Q: What does r2SCAN, from the optical spectrum give for trigonal Ag3ClK2 [P321]?
A: The Drude plasma frequency is 4.87 eV.

Q: What does PBE, from the optical spectrum give for BaSrMg4 [P63mc] (wavelength: 633, thickness: 10)?
A: The Drude plasma frequency is 3.00 eV.

Q: What does PBEsol, from the optical spectrum give for orthorhombic CaCdMg [Imma] (wavelength: 300, thickness: 10)?
A: The Drude plasma frequency is 5.35 eV.

Q: What does r2SCAN, from the optical spectrum give for MoSi2-type Ti2Pd [I4/mmm]?
A: The Drude plasma frequency is 4.59 eV.

Q: What does r2SCAN, from the optical spectrum give for tetragonal Mg2PbPd9 [I4mm]?
A: The Drude plasma frequency is 3.33 eV.

Task: estimate the r2SCAN, from the optical spectrum result for NiAs-type AsTi.
Answer: Drude plasma frequency 3.50 eV

Task: estimate the r2SCAN, from the optical spectrum result for rhombohedral BeN4Zr3 [R3m] (wavelength: 633, thickness: 10).
Answer: Drude plasma frequency 4.15 eV

Q: What does r2SCAN, from the optical spectrum give for Hg2Cd [P6/mmm] (wavelength: 708, thickness: 10)?
A: The Drude plasma frequency is 6.61 eV.

Task: estimate the r2SCAN, from the optical spectrum result for tetragonal AgCu2S2 [P-42_1m].
Answer: Drude plasma frequency 2.07 eV

Q: What does r2SCAN, from the optical spectrum give for Zr2InC MAX phase [P63/mmc]?
A: The Drude plasma frequency is 3.84 eV.

Task: estimate the r2SCAN, from the optical spectrum result for Sc3Ti2N5 [I4/mmm].
Answer: Drude plasma frequency 4.86 eV

Task: estimate the r2SCAN, from the optical spectrum result for tetragonal Te2Y [P4/nmm].
Answer: Drude plasma frequency 4.95 eV

Task: estimate the r2SCAN, from the optical spectrum result for tetragonal CdPtSn [P4/nmm].
Answer: Drude plasma frequency 6.83 eV

Q: What does r2SCAN, from the optical spectrum give for tetragonal Mg4Pt3 [P4/mmm]?
A: The Drude plasma frequency is 5.41 eV.

Task: estimate the PBE+D3, from the optical spectrum result for ZrICl [P3m1] (wavelength: 633, thickness: 10).
Answer: Drude plasma frequency 2.49 eV

Task: estimate the r2SCAN+rVV10, from the optical spectrum result for MnP-type RhSb.
Answer: Drude plasma frequency 3.62 eV

Q: What does r2SCAN, from the optical spectrum give for CaScMg6B4 [P3m1]?
A: The Drude plasma frequency is 4.33 eV.

Q: What does r2SCAN+rVV10, from the optical spectrum give for monoclinic Cl2CoSe2 [P2/m] (wavelength: 2000, thickness: 10)?
A: The Drude plasma frequency is 2.47 eV.

Q: What does r2SCAN+rVV10, from the optical spectrum give for rhombohedral BeMgN [R-3m]?
A: The Drude plasma frequency is 2.52 eV.

Q: What does r2SCAN+rVV10, from the optical spectrum give for SrZr2N3 [P-3m1]?
A: The Drude plasma frequency is 4.40 eV.

Task: estimate the r2SCAN, from the optical spectrum result for cubic Ga7Pt3 [Im-3m].
Answer: Drude plasma frequency 4.98 eV

Q: What does PBE, from the optical spectrum give for tetragonal Al2Pt2Th [I4/mmm] (wavelength: 633, thickness: 10)?
A: The Drude plasma frequency is 5.43 eV.

Q: What does r2SCAN, from the optical spectrum give for Nb2Ni [I4/mcm]?
A: The Drude plasma frequency is 3.90 eV.

Task: estimate the r2SCAN, from the optical spectrum result for cubic GaGeIr [F-43m].
Answer: Drude plasma frequency 7.18 eV